DFT results

Within r²SCAN, tetragonal CaMgSi2P4 [I-4, No. 82] is found to have a unit cell volume of 340.0 Å³ and a number of formula units Z of 2.
W2TeS3 [P3m1] was studied in r2SCAN+rVV10, where its volume of the conventional unit cell equals 118.4 Å³, its number of formula units Z equals 1 and its volume per atom equals 19.73 Å³.
Within SevenNet-0 (machine-learned potential), cubic Sr2InPO6 [Fm-3m, No. 225] is found to have a cell volume V of 474.2 Å³, a number of formula units Z of 4 and a volume per atom of 11.86 Å³.
Within LDA, rock-salt zirconium nitride is found to have a unit-cell volume (Z = 4) of 92.67 Å³ and a volume per atom of 11.58 Å³.
Within MS1, monoclinic K2N2F [C2/m, No. 12] is found to have a conventional cell volume of 191.2 Å³ and a number of formula units Z of 2.
Within r²SCAN, Cr2Be3B [P63/mmc] is found to have a cell volume V of 98.88 Å³, a number of atoms in the cell of 12 and a volume per atom of 8.240 Å³.
Within PBEsol, hexagonal Mg2RuAl [P6_3/mmc, No. 194] is found to have a volume of the conventional unit cell of 138.9 Å³ and a number of atoms in the cell of 8.
chalcopyrite MgSiAs2 [I-42d] was studied in SevenNet-l3i5+D3(BJ) (machine-learned potential), where its unit cell volume (Z = 4) equals 370.1 Å³ and its volume per atom equals 23.13 Å³.
orthorhombic Hf3MoCo2Ge3 [Amm2, No. 38] was studied in PBEsol, where its volume of the unit cell equals 276.6 Å³ and its number of atoms in the cell equals 18.
tetragonal Sr7Cu8RhO16 [I4/mmm, No. 139] was studied in r2SCAN+U, where its unit cell volume (Z = 2) equals 825.0 Å³.
Cs8Mg32Sb3As21 [P4mm] was studied in r²SCAN, where its cell volume V (64 atoms) equals 1776 Å³.
cubic HfIr2Zn [Fm-3m, No. 225] was studied in r²SCAN, where its cell volume (16 atoms) equals 246.5 Å³.
monoclinic copper silver selenide [C2/m, No. 12] was studied in r²SCAN, where its cell volume V (96 atoms) equals 1893 Å³ and its volume per atom equals 19.72 Å³.
BaLuO2I [Cmcm] was studied in r2SCAN+D3(BJ), where its conventional cell volume (Z = 4) equals 488.2 Å³.
Within SG4, tetragonal La5YSe4 [I4/m, No. 87] is found to have a unit-cell volume (Z = 2) of 569.5 Å³ and a volume per atom of 28.48 Å³.
Mn5Si3-type Zr5Si3 [P6_3/mcm, No. 193] was studied in HSE06, where its unit cell volume (16 atoms) equals 305.6 Å³.
tetragonal CaCu2O4 [I4_1/a, No. 88] was studied in PBEsol, where its unit-cell volume equals 303.4 Å³, its number of atoms in the cell equals 28 and its volume per atom equals 10.84 Å³.
Within r²SCAN, Hf2N [I41/amd] is found to have a conventional cell volume (12 atoms) of 186.5 Å³ and a volume per atom of 15.54 Å³.
Within PET-OMat-S+D3(BJ) (machine-learned potential), monoclinic AsGaSe2Te [Cm, No. 8] is found to have a volume of the unit cell of 469.0 Å³ and a number of atoms in the cell of 20.
Within r2SCAN+rVV10, monoclinic SnSiTe2 [Cm, No. 8] is found to have a conventional cell volume of 227.5 Å³ and a number of formula units Z of 2.
hexagonal YIr5 [P6/mmm, No. 191] was studied in PBEsol, where its cell volume (6 atoms) equals 101.7 Å³ and its volume per atom equals 16.94 Å³.
Ba2CaB2S6 [C2/m] was studied in r²SCAN, where its cell volume (22 atoms) equals 531.5 Å³.
Within r2SCAN+U, BaSr3Nb2Mo2O12 [P-4] is found to have a unit cell volume (20 atoms) of 267.0 Å³ and a volume per atom of 13.35 Å³.
Within PBE+D3(BJ), orthorhombic Ga3Sb2P [Imm2, No. 44] is found to have a cell volume (Z = 2) of 307.1 Å³.